Calculated properties

A P vacancy (VP) in MgBeSn2P4 (I-4, No. 82) was studied in hybrid DFT (HSE06), where its donor level (0/+) above E_v equals 0.62 eV, its donor level (0/+) below E_c equals 1.25 eV, its acceptor level (−/0) above E_v equals 0.98 eV and its acceptor level (−/0) below E_c equals 0.89 eV.
Within r2SCAN with HSE06 band edges, Fe on Ge's site in Ba2GeO4 (P21/c) (remark: further charges may be stable) is found to have a double acceptor level (2−/−) above E_v of 5.31 eV and a double acceptor level (2−/−) below E_c of 0.52 eV.
Antisite Ca on the Al sublattice (CaAl) in brownmillerite-type dicalcium aluminate (crystallographic site 4a located at 0, 0, 0.49) was studied in r2SCAN with HSE06 band edges (remark: further charges may be stable), where its acceptor level (−/0) above E_v equals 1.16 eV and its acceptor level (−/0) below E_c equals 4.14 eV.
Within r2SCAN+rVV10 with HSE06 band edges, an O-on-As substitution (OAs) in Ca5Sn2As6 (Pbam, No. 55) (Wyck. 4h, x/a = 0.07, y/b = 0.39, z/c = 0.5) is found to have a transition level (−/+) above E_v of 0.63 eV and a transition level (−/+) below E_c of 0.17 eV.
Within hybrid DFT (HSE06), interstitial H in amorphous InGaZnO4 (mean over sites) (remark: this method failed its lab check; a learned potential made the glass; only 1 of 12 sites gave a value) is found to have a donor level (0/+) above E_v of 3.79 eV, a donor level (0/+) below E_c of -1.01 eV, an acceptor level (−/0) above E_v of 3.01 eV and an acceptor level (−/0) below E_c of -0.22 eV.
A Ni-on-Ge substitution (NiGe) in γ-Sr2GeSe4 was studied in r2SCAN+rVV10 with HSE06 band edges, where its double acceptor level (2−/−) above E_v equals 1.87 eV and its double acceptor level (2−/−) below E_c equals 0.83 eV.
Interstitial O (O_{i}) in a-Hf16.67O66.67Si16.67 (mean across sites) was studied in hybrid DFT (HSE06) (remark: this method failed its lab check; a learned potential made the glass), where its donor level (0/+) above E_v equals 1.12 eV, its donor level (0/+) below E_c equals 4.82 eV, its acceptor level (−/0) above E_v equals 2.27 eV, its acceptor level (−/0) below E_c equals 3.67 eV, its double acceptor level (2−/−) above E_v equals 2.06 eV and its double acceptor level (2−/−) below E_c equals 3.88 eV.
Within hybrid DFT (HSE06), interstitial K (K_{i}) in cubic cesium potassium antimonide is found to have a donor level (0/+) above E_v of 1.76 eV and a donor level (0/+) below E_c of 0.01 eV.
Ge on Zr's site next to Sc on Zr's site in monoclinic ZrO2 (P21/c) was studied in DFT (r2SCAN), where its acceptor level (−/0) above E_v equals 0.33 eV and its transition level (3−/−) above E_v equals 3.18 eV.
Within r2SCAN+rVV10 with HSE06 band edges, Cl on S's site in KDyS2 (R-3m) (remark: 4f levels left out) is found to have a donor level (0/+) above E_v of 3.15 eV and a donor level (0/+) below E_c of 0.06 eV.
A F-on-O substitution (FO) in RbSmMo2O8 (Pbcn, No. 60) (crystallographic site 8d, x/a = 0.24, y/b = 0.41, z/c = 0.68) was studied in r2SCAN with HSE06 band edges (remark: 4f levels left out), where its donor level (0/+) above E_v equals 3.83 eV and its donor level (0/+) below E_c equals 1.28 eV.
Within r2SCAN with HSE06 band edges, antisite In on the N sublattice (InN) in indium nitride (remark: further charges may be stable) is found to have a donor level (0/+) above E_v of 0.67 eV and a donor level (0/+) below E_c of 0.00 eV.